Computed values

[DFT-r2SCAN] BaMg2Sn (P4/nmm): density = 4.01 g/cm³, decomposition energy (negative if stable) = 47 meV/atom, cohesive energy (E_coh) = 2.66 eV atom⁻¹, D(E_F) = 0.27 per eV per atom
[DFT-PBEsol] Sn5Si7 (Cm), at a pressure of 1.5 GPa (remark: without LO-TO splitting): ω_max(Γ) = 481 cm-1
[DFT-r2SCAN] WP (I41md): heat of formation = -0.4 eV atom⁻¹
[r²SCAN with spin–orbit coupling] SrCaCr2O8 (I-4m2), valence-band holes (remark: The holes are so heavy that they may hop rather than move in bands, which the calculation assumes): peak thermoelectric power factor per relaxation time at 300 K = 18 ×10¹⁰ W/(m K² s), peak thermoelectric power factor per relaxation time at 600 K = 35 ×10¹⁰ W/(m K² s), peak thermoelectric power factor per relaxation time at 900 K = 39 ×10¹⁰ W/(m K² s)
[r²SCAN+rVV10 with HSE06 band edges] 2H-tungsten ditelluride, W_i center: number of unpaired electrons in the +1 charge state = 1
[rVV10] C30H12O4 (P-1), at 6 GPa: longest C–neighbour distance in the first coordination sphere = 1.447 Å, ΔV/V_0 = -16.70 %
[DFT-PBEsol] Ti4RuFe3 (I4/mmm), at a pressure of 6 GPa (remark: doubtful: the average over energy may be far from the value at the Fermi level itself, and can even change the other way): DOS near E_F (about ±0.4 eV) = 0.449 states/eV per atom
[r²SCAN+rVV10] C15H15N3O5S (P-1): C 2p PDOS per atom integrated over occupied states = 2.7, C 2p-band center vs. VBM (occupied states) = -4.80 eV, H 1s PDOS per atom integrated over occupied states = 0.7, H 1s-band center vs. VBM (occupied states) = -6.03 eV, O 2p PDOS per atom integrated over occupied states = 4.7, O 2p-band center vs. VBM (occupied states) = -3.40 eV